Simulation summary

[r²SCAN+rVV10] AuO3Se in P-1: average QTAIM atomic volume of Au = 22.4 Å3, average QTAIM atomic volume of Se = 14.3 Å3, average QTAIM atomic volume of O = 13.1 Å3
[r2SCAN] Ac3N8P2Pa in P-3m1: average QTAIM atomic volume of Ac = 22.0 Å3, average QTAIM atomic volume of Pa = 15.3 Å3, average QTAIM atomic volume of P = 3.7 Å3, average QTAIM atomic volume of N = 15.1 Å3
[r²SCAN+rVV10] C14H16N8O4Pt in P-1: average QTAIM atomic volume of Pt = 12.6 Å3, average QTAIM atomic volume of C = 9.9 Å3, average QTAIM atomic volume of O = 15.9 Å3, average QTAIM atomic volume of N = 13.8 Å3, average QTAIM atomic volume of H = 6.0 Å3
[r²SCAN+rVV10] cesium lead cerium selenide (Cs2PbCeSe4) in P2/m: average QTAIM atomic volume of Cs = 38.6 Å3, average QTAIM atomic volume of Pb = 26.4 Å3, average QTAIM atomic volume of Ce = 20.2 Å3, average QTAIM atomic volume of Se = 37.6 Å3
[r2SCAN] PdAg4Au4 in I4/mmm: average QTAIM atomic volume of Pd = 16.6 Å3, average QTAIM atomic volume of Ag = 15.7 Å3, average QTAIM atomic volume of Au = 18.7 Å3
[r²SCAN+rVV10] RbTlSrCl6 in P-31c: average QTAIM atomic volume of Rb = 29.0 Å3, average QTAIM atomic volume of Tl = 17.7 Å3, average QTAIM atomic volume of Sr = 19.2 Å3, average QTAIM atomic volume of Cl = 36.7 Å3
[r²SCAN+U] Cr2MgO9P2 in Pnma: average QTAIM atomic volume of Mg = 5.5 Å3, average QTAIM atomic volume of Cr = 7.9 Å3, average QTAIM atomic volume of P = 2.7 Å3, average QTAIM atomic volume of O = 14.1 Å3
[r²SCAN+rVV10] rubidium magnesium cadmium antimonide (RbMg2Cd2Sb3) in Pmmm: average QTAIM atomic volume of Rb = 31.3 Å3, average QTAIM atomic volume of Mg = 7.7 Å3, average QTAIM atomic volume of Cd = 25.6 Å3, average QTAIM atomic volume of Sb = 49.1 Å3
[r2SCAN] Mg-Au-Sn compound Mg5Au2Sn2 in Cmce: average QTAIM atomic volume of Mg = 7.0 Å3, average QTAIM atomic volume of Au = 36.6 Å3, average QTAIM atomic volume of Sn = 44.6 Å3
[r2SCAN] LaRh2GaSi in P4/nmm: average QTAIM atomic volume of La = 20.2 Å3, average QTAIM atomic volume of Rh = 20.5 Å3, average QTAIM atomic volume of Ga = 15.3 Å3, average QTAIM atomic volume of Si = 13.8 Å3
[r²SCAN+rVV10] cesium niobium indium arsenide (Cs13Nb2In6As10) in P-1: average QTAIM atomic volume of Cs = 39.6 Å3, average QTAIM atomic volume of Nb = 16.7 Å3, average QTAIM atomic volume of In = 33.2 Å3, average QTAIM atomic volume of As = 40.4 Å3
[r²SCAN+U] barium cobalt oxide (Ba5Co5O14) in C2: average QTAIM atomic volume of Ba = 22.1 Å3, average QTAIM atomic volume of Co = 7.7 Å3, average QTAIM atomic volume of O = 13.0 Å3
[r²SCAN+rVV10] cesium barium strontium chloride (Cs3BaSr2Cl9) in P-3m1: average QTAIM atomic volume of Cs = 43.3 Å3, average QTAIM atomic volume of Ba = 26.7 Å3, average QTAIM atomic volume of Sr = 17.8 Å3, average QTAIM atomic volume of Cl = 38.7 Å3
[r2SCAN] Y-Rh-Ga compound Y4RhGa in C2/c: average QTAIM atomic volume of Y = 21.9 Å3, average QTAIM atomic volume of Rh = 31.2 Å3, average QTAIM atomic volume of Ga = 39.4 Å3
[r2SCAN] BaMg2NiZn in P4/mmm: average QTAIM atomic volume of Ba = 30.4 Å3, average QTAIM atomic volume of Mg = 11.8 Å3, average QTAIM atomic volume of Ni = 40.1 Å3, average QTAIM atomic volume of Zn = 25.4 Å3
[r²SCAN+rVV10] KBi2Cl7 in P-1: average QTAIM atomic volume of K = 22.1 Å3, average QTAIM atomic volume of Bi = 20.5 Å3, average QTAIM atomic volume of Cl = 31.3 Å3
[r2SCAN] Y-Ir-Ga compound YIrGa4 in Pmma: average QTAIM atomic volume of Y = 16.1 Å3, average QTAIM atomic volume of Ir = 22.4 Å3, average QTAIM atomic volume of Ga = 17.2 Å3
[r2SCAN] strontium nickel zinc antimonide (Sr2Ni4ZnSb3) in P-4m2: average QTAIM atomic volume of Sr = 18.1 Å3, average QTAIM atomic volume of Ni = 16.4 Å3, average QTAIM atomic volume of Zn = 16.7 Å3, average QTAIM atomic volume of Sb = 26.2 Å3
[r2SCAN] Fr4PdSi2O7 in P-1: average QTAIM atomic volume of Fr = 39.8 Å3, average QTAIM atomic volume of Pd = 21.5 Å3, average QTAIM atomic volume of Si = 2.9 Å3, average QTAIM atomic volume of O = 17.3 Å3
[r2SCAN] Ti-Pt-Cu compound Ti5Pt6Cu in Immm: average QTAIM atomic volume of Ti = 9.6 Å3, average QTAIM atomic volume of Pt = 20.1 Å3, average QTAIM atomic volume of Cu = 11.6 Å3
[r2SCAN] Ca-Zn-Al compound Ca3Zn8Al in R3m: average QTAIM atomic volume of Ca = 13.9 Å3, average QTAIM atomic volume of Zn = 19.7 Å3, average QTAIM atomic volume of Al = 21.6 Å3
[r2SCAN] CaLa2Ni8Pt in R-3m: average QTAIM atomic volume of Ca = 12.4 Å3, average QTAIM atomic volume of La = 19.5 Å3, average QTAIM atomic volume of Ni = 14.0 Å3, average QTAIM atomic volume of Pt = 21.1 Å3
[r2SCAN] BaO6SiTe in P-31c: average QTAIM atomic volume of Ba = 25.7 Å3, average QTAIM atomic volume of Si = 2.6 Å3, average QTAIM atomic volume of Te = 8.7 Å3, average QTAIM atomic volume of O = 14.7 Å3
[r²SCAN+rVV10] Ac2S2Se in P-3m1: average QTAIM atomic volume of Ac = 25.5 Å3, average QTAIM atomic volume of Se = 38.2 Å3, average QTAIM atomic volume of S = 31.9 Å3